Computed values

Within GLLB-SC, half-Heusler TaRhSn is found to have a calculated energy gap at the GLLB-SC level of 1.66 eV.